According to PBEsol, LiSrP (P4/nmm) (remark: doubtful) has a static permittivity of 20.

At the r²SCANh level, indium vanadate-III shows a static permittivity of 9.

At the r²SCAN+D3(BJ) level, CaThF6 (Fm-3m) shows a static permittivity of 5.

At the r2SCAN level, LiNbO3-type zinc metastannate shows a static permittivity of 16.

According to PBEsol, LaTlSTe (R3m) has a static permittivity of 20.

According to r2SCAN, BaSrCr2O8 (R-3) has a static permittivity of 10.

According to r²SCAN+U and HSE06, MnAl2Sb2(PO4)6 (R-3) has a static permittivity of 7.

At the r²SCAN and HSE06 level, Gd4Zr3O12 (P1) shows a static permittivity of 22.

As measured, TiO2 (phase not stated) has a static permittivity of 90 (ceramic, at 1 MHz). According to r2SCAN, bronze-phase titanium dioxide has a static permittivity of 30.

At the r2SCAN level, Hg2BeTe3 (Imm2) shows a static permittivity of 18.